Computed values

r²SCAN gives TiVAs₂ (space group #164) (spin polarization neglected) a formation energy of -0.75 eV/atom.
r2SCAN+rVV10 predicts that anti-K2NiF4-type Sr₄P₂O has a formation energy of -1.81 eV/atom.
GGA-PBEsol gives RhGaGe (space group #216) a formation energy of -0.39 eV/atom.
r²SCAN predicts that Nb₂NH (space group #194) has a formation energy of -0.76 eV/atom.
r²SCAN gives Pb₂(SO₄)F₂ (space group #15) a formation energy of -1.92 eV/atom.
r²SCAN predicts that CaCo₂RuB₂ (space group #65) (spin polarization neglected) has a formation energy of -0.23 eV/atom.
GGA-PBEsol predicts that Tb₂W₂Si₂C (space group #12) has a formation energy of -0.58 eV/atom.
r²SCAN predicts that CuNbO₃ (space group #161) has a formation energy of -2.10 eV/atom.
AM05 gives HfZrC₂ (space group #141) a formation energy of -0.99 eV/atom.
DFT-LDA gives 4H-ZnS (space group P63mc) (started as P63mc (form 1)) a formation energy of -0.87 eV/atom. As measured, ZnS (phase not stated) has a formation enthalpy of -206 kJ/mol (298 K).
r2SCAN+rVV10 gives Cu₃MoCl₆ (space group #157) a formation energy of -0.83 eV/atom.
r²SCAN gives Ca₂In (space group #62) a formation energy of -0.47 eV/atom.
GGA-PBE predicts that RePt2 (space group I4/mmm) has a formation energy of -0.14 eV/atom.
r²SCAN predicts that PbO (space group #129) has a formation energy of -1.23 eV/atom. When PbO (P4/nmm) is measured, the formation enthalpy is -219 kJ/mol (α, tetragonal).
r2SCAN+rVV10 predicts that BaPbF₆ (space group #148) has a formation energy of -3.01 eV/atom.
r²SCAN gives BaP₂O₃N₂ (space group #31) a formation energy of -2.03 eV/atom.
GGA-PBE gives LiMgBN2 (space group I-4m2) a formation energy of -0.93 eV/atom.
r2SCAN+rVV10 predicts that Cs₂Hg₃Te₄ (space group #72) has a formation energy of -0.63 eV/atom.
GGA-PBEsol gives NaYN (space group #129) a formation energy of -1.16 eV/atom.
r²SCAN predicts that K2Mn5Sb4 (space group P-4m2) has a formation energy of -0.36 eV/atom.
r²SCAN predicts that ScVO4 (space group P3112) has a formation energy of -3.01 eV/atom.
r2SCAN+rVV10 gives TaVH₂Se₄ (space group #6) a formation energy of -0.72 eV/atom.
r²SCAN gives SrGe2 (space group P-3m1) a formation energy of -0.57 eV/atom.
HSE06+D3 gives KAlGe₂O₆ (space group #162) a formation energy of -2.18 eV/atom.
r²SCAN predicts that CaMg2Pt (space group Cmcm) has a formation energy of -0.68 eV/atom.
r²SCAN gives LaBiAs (space group #129) a formation energy of -0.98 eV/atom.
GGA-PBE predicts that TbCoGe₂ (space group #63) has a formation energy of -0.64 eV/atom.
vdW-DF3-opt2 gives TaMoTe (space group #129) a formation energy of -0.08 eV/atom.
r2SCAN+rVV10 gives CsNaLa₂O₄ (space group #10) a formation energy of -2.79 eV/atom.
GGA-PBE gives NaZnBi (space group #129) a formation energy of -0.21 eV/atom.
r2SCAN+rVV10 gives SnPO3F (space group Cc) a formation energy of -2.27 eV/atom.
HSE predicts that CsAuTe (space group Pmma) has a formation energy of -0.81 eV/atom.